DFT results

Y3NaSiS7 (P6_3, no. 173); DFT (r2SCAN); constant-volume heat capacity (Cv, 50 K): 54 J/(mol K); constant-volume heat capacity (Cv, 100 K): 146 J/(mol K); constant-volume heat capacity (Cv, 200 K): 235 J/(mol K); constant-volume heat capacity (Cv, 298 K): 266 J/(mol K); constant-volume heat capacity (Cv, 600 K): 290 J/(mol K); constant-volume heat capacity (Cv, 1000 K): 296 J/(mol K)
C6H8MnO4 (C2/c, no. 15); r²SCAN+rVV10; constant-volume heat capacity (Cv, 50 K): 38 J/(mol K); constant-volume heat capacity (Cv, 100 K): 87 J/(mol K); constant-volume heat capacity (Cv, 200 K): 148 J/(mol K); constant-volume heat capacity (Cv, 298 K): 192 J/(mol K); constant-volume heat capacity (Cv, 600 K): 298 J/(mol K); constant-volume heat capacity (Cv, 1000 K): 372 J/(mol K)